Calculated properties

According to r2SCAN, La2B3Br (P-6m2) (remark: metallic, and in good metals electrons carry most of the heat) has a ratio of bulk modulus to shear modulus of 1.49, a speed of longitudinal sound waves of 4.96 km/s, a v_t of 2.95 km/s, an average sound speed v_avg of 3.27 km/s, a Debye temp. of 364 K and a minimum lattice contribution to the thermal conductivity of 0.85 W/mK.
At the r2SCAN level, the tetragonal Y3Ge2(001) surface (P4/mbm) shows a surface formation energy of 1.30 J/m².
At the r2SCAN+U+rVV10 level, triclinic K2CdFeCl6 (P-1) shows a principal component of the electric field gradient at the iron site of 18.3 ×10²¹ V/m² and a Fe quadrupolar asymmetry parameter η_Q of 0.11.
According to r2SCAN, orthorhombic ordered Sb2Se1.5S1.5 (Pmc2_1) has an index of refraction for a-polarized light of 4.070, an index of refraction for b-polarized light of 3.865 and an index of refraction for c-polarized light of 3.007.
According to r2SCAN, hexagonal VIrGa (P-62m) has a K_0 of 209 GPa.
At the r2SCAN level, tetragonal BaRh2P2 (I4/mmm) shows a formation energy of -1.10 eV/atom.
According to r2SCAN, tetragonal CeNpN2Te (I4mm) has a m_h* (ab plane) of 3.7 m0 and a m_h* along c of 3.3 m0.
According to HSE06, orthorhombic La2RhPdB2N2 (C222) (remark: doubtful: it includes the strain energy of another functional's geometry) has a relative energy vs. P-4m2 ordering of -6.885 meV per atom.
According to r2SCAN, monoclinic strontium thiocyanate (Sr(SCN)2) (C2/c) has an average electronic contribution to the dielectric constant of 3.20, a mean static relative permittivity ε_s of 6.4, a mean polar optical phonon energy of 26 meV and an average phonon energy ⟨ħω⟩ of 56 meV.
At the r2SCAN level, the (001) surface of BaW4Al2B4 (I-42m) shows a surface formation energy of 0.18 J/m².
According to r2SCAN, the (101) surface of η-Ta2N3 (Pnma) (ending in N over N and N) has a perpendicular relaxation of the outermost nitrogen atoms away from the slab's central plane of -0.20 Å.
According to r2SCAN, CrB-type YSi (Cmcm) (-1.5% uniaxial strain along [010]) has a distance from Y to its farthest first-shell neighbor of 3.113 Å and an average strain perpendicular to the loading direction of 0.210 %.
At the r2SCAN+rVV10 shifted to the HSE06 gap level, Ba3AlAs3 (Pnma) shows a static index of refraction (electronic only) of 2.98, a high-frequency dielectric constant ε_∞ of 8.89, a real part of the complex refractive index at 589 nm of 3.51, a long-wavelength Δn of 0.133, a 589 nm birefringence of 0.341 and a direct-transition absorption onset at α = 1 × 10⁴ cm⁻¹ of 1.33 eV.
At the r2SCAN level, trigonal ScTiCuAl3 (P3m1) (1:1 superlattice) shows a formation energy of -0.42 eV/atom.
At the r2SCAN+rVV10 level, rhombohedral YScSe3 (R3) (600 K) shows a wavenumber below which modes carry 50% of the heat in a polycrystal with 100 nm grains of 47 cm^-1 and a wavenumber below which modes carry 90% of the heat in a polycrystal with 100 nm grains of 124 cm^-1.
At the r2SCAN level, monoclinic Zr2Au6In (C2/m) shows a density of electronic states at ε_F of 0.29 per eV per atom.